First-principles data

[DFT-PBEsol] Sc4AsTe4 in #87: unit cell volume = 462.1 Å³, number of formula units Z = 2
[PET-OMat-S (machine-learned potential)] RuPbS4 in Cmmm: unit cell volume = 274.8 Å³, number of formula units Z = 2
[DFT-r2SCAN] LaOsC2 in #9: unit cell volume = 241.3 Å³, number of formula units Z = 4
[r2SCAN+rVV10] Be2AlF7 in #176: unit cell volume = 243.4 Å³, number of atoms in the cell = 20, volume per atom = 12.17 Å³
[DFT-PBEsol] NbMn2Al in Fm-3m: unit cell volume = 208.3 Å³, number of atoms in the cell = 16
[DFT-r2SCAN] magnesium sulfide in #156: unit cell volume = 903.2 Å³, number of atoms in the cell = 40, volume per atom = 22.58 Å³
[DFT-PBE] fcc Ir in Fm-3m: unit cell volume = 58.05 Å³, number of atoms in the cell = 4
[DFT-r2SCAN] LiHgPS4 in I-4: unit cell volume = 330.1 Å³, number of atoms in the cell = 14, volume per atom = 23.58 Å³
[DFT-PBEsol] brannerite (UTi2O6): unit cell volume (Z = 2) = 218.1 Å³
[DFT-r2SCAN] Sc4CO in #74: unit cell volume = 392.2 Å³, number of atoms in the cell = 24
[DFT-r2SCAN] SrGaTaSe5 in #15: unit cell volume (Z = 4) = 859.5 Å³
[r2SCAN+U] MgMn7O8 in P-42m: unit cell volume = 208.8 Å³, number of formula units Z = 1
[MACE-MPA-0 (machine-learned potential)] SiO2 in C2: unit cell volume = 355.4 Å³, number of formula units Z = 8
[vdW-DF3-opt2] ordered PtAl0.5Ga0.5 in #123: unit cell volume (4 atoms) = 59.00 Å³
[DFT-r2SCAN] lanthanum calcium borate in #5: unit cell volume (64 atoms) = 661.8 Å³, volume per atom = 10.34 Å³
[DFT-r2SCAN] B4SbAs3 in #215: unit cell volume (Z = 1) = 118.3 Å³
[PET-OMat-S (machine-learned potential)] Ba2Cu3P in Pmm2: unit cell volume = 147.0 Å³, number of atoms in the cell = 6
[DFT-PBE] Co3NiB2 in #42: unit cell volume = 208.2 Å³, number of formula units Z = 4
[SevenNet-0 (machine-learned potential)] CaMgPt3O8 in #160: unit cell volume (hexagonal axes, 39 atoms) = 505.8 Å³
[DFT-PBE] Cu2HgSnSe4 in #82: unit cell volume = 410.1 Å³, number of atoms in the cell = 16
[MACE-MPA-0 (machine-learned potential)] ordered Mg0.2Cd0.8O in #139: unit cell volume = 259.0 Å³, number of atoms in the cell = 20
[DFT-r2SCAN] MgZn7S8 in #156: unit cell volume = 319.4 Å³, number of formula units Z = 1, volume per atom = 19.97 Å³
[BEEF-vdW] η-AuSn4 in #68: unit cell volume (Z = 4) = 545.6 Å³
[DFT-r2SCAN] Cs4CdAsP in #160: unit cell volume (hexagonal axes) = 989.2 Å³, number of formula units Z = 3, volume per atom = 47.11 Å³
[DFT-r2SCAN] rhombohedral YOF in R-3m: unit cell volume (hexagonal axes, 18 atoms) = 236.0 Å³
[r2SCAN+U] TlCeCdBr6 in #163: unit cell volume (18 atoms) = 673.9 Å³
[DFT-r2SCAN] half-Heusler LuPdSb: unit cell volume (12 atoms) = 272.5 Å³
[TM] BaTa2O6 in P-31m: unit cell volume (Z = 1) = 140.2 Å³
[DFT-r2SCAN] BaRu2H6 in #227: unit cell volume = 689.0 Å³, number of atoms in the cell = 72
[DFT (LDA)] skippenite (Bi2Se2Te) in #166: unit cell volume (hexagonal axes) = 435.5 Å³, number of atoms in the cell = 15, volume per atom = 29.03 Å³
[r2SCANh] Sr16Y7Bi8TiO48 in #1: unit cell volume = 1169 Å³, number of formula units Z = 1, volume per atom = 14.61 Å³
[r2SCAN+rVV10] La2NCl3 in #72: unit cell volume (24 atoms) = 580.3 Å³